tetragonal Re₃Ce₂Si₅ in P4/mnc was studied in DFT (r2SCAN), where its net moment per formula unit equals 0.00 μB.
monoclinic W₁₇O₄₇ in P2/m was studied in DFT (r2SCAN) (remark: the magnetic order is undecided), where its net moment per formula unit equals 0.00 μB.
Within DFT (r2SCAN), hexagonal NiBa₂Si₃ in P-62m is found to have a net moment per formula unit of 0.00 μB.
Within r²SCAN+U, Cu2Ta4O11 in R-3c is found to have a net moment per formula unit of 0.00 μB.
Within DFT (r2SCAN), orthorhombic Pt₅Sc in Cmmm is found to have a net moment per formula unit of 0.00 μB.
Within PBEsol+SOC, hexagonal Al₆Zn₂Mn in P-62c (remark: another spin order may be lower) is found to have a net moment per formula unit of 1.30 μB.
Within DFT (r2SCAN), Mn2TiS4 in Cm (remark: other calculations of this phase find no net moment) is found to have a net moment per formula unit of 9.93 μB.
KAg2NbS4 in I-42m was studied in r²SCAN+rVV10, where its net moment per formula unit equals 0.00 μB.
Within r²SCAN+rVV10, orthorhombic MoYIBr₅ in F222 is found to have a net moment per formula unit of 0.00 μB.
Within DFT (r2SCAN), Nb5Se4 in I4/m is found to have a net moment per formula unit of 0.00 μB.
hexagonal Be₃Ni₂Nb in P6/mmm was studied in DFT (r2SCAN), where its net moment per formula unit equals 0.00 μB.
NaLiUI6 in P-31c was studied in r²SCAN+U, where its net moment per formula unit equals 0.00 μB.
rhombohedral Ta₄N in R-3m was studied in DFT (r2SCAN), where its net moment per formula unit equals 0.00 μB.
Within DFT (r2SCAN), tetragonal Mo₂NbGe in P4₂/mmc is found to have a net moment per formula unit of 0.00 μB.
Within DFT (r2SCAN), cubic ScCoTe in F-43m is found to have a net moment per formula unit of 0.00 μB.
tetragonal Sn₂Cu₂Ba in P4/nmm was studied in DFT (r2SCAN), where its net moment per formula unit equals 0.00 μB.